PdSn [Cmcm]; HSE06; calculated band gap E$_{g}$ 0.00 eV [measured: PdSn (B31, Pnma): band gap = 0 eV (a metal, no gap)]
Y6SeO12 [R-3], holes; r2SCAN with spin–orbit coupling; Seebeck coefficient α for a doping density of 1e+18/cm³ at 300 K 763 μV K⁻¹; Seebeck coefficient α for a doping density of 1e+19/cm³ at 300 K 564 μV K⁻¹; Seebeck coefficient α for a doping density of 1e+20/cm³ at 300 K 367 μV K⁻¹; Seebeck coefficient α for a doping density of 1e+21/cm³ at 300 K 174 μV K⁻¹
alpha-NaFeO2 [R-3m]; LAK (remark: not the ground state); largest atomic spin magnetic moment 4.151 μ_B [measured: NaFeO2 (β, Pna21): ordered moment = 4.2 μB (for Fe, 290 K)]
ilmenite-type ZnGeO3 [R-3], +3% biaxial strain in the (11-20) plane, other dimensions held; r²SCAN; ε$_{s}$ 19.5
Hf$_{2}$IrPd, film with its surfaces parallel to the (001) planes, ~9 Å thick, indexed on the ordered crystal's axes, outermost Ir replaced by Rh; PBEsol; work function Φ 4.14 eV
monoclinic Rb$_{3}$Ba$_{2}$PuO$_{6}$ [C2/m]; r²SCAN; magnitude of the Pu spin magnetic moment with spin-orbit coupling 2.60 μ_B
tetragonal Rb$_{2}$NpI$_{5}$Cl [I4mm]; r2SCAN+rVV10; E$_{f}$ -1.57 eV per atom
AuZnAl4 [P4/mmm]; r²SCAN; L* 77; colour parameter a* -3; CIELAB b* -13; CIE 1976 a,b chroma 13